Simulation summary

Calculations on triclinic ZrICl in P1 (P1 order) with r2SCAN+D3(BJ)+SOC (remark: doubtful: it includes the strain energy of another functional's geometry) yield a total-energy difference E − E(ordered C2/m) of 36.01 meV per atom.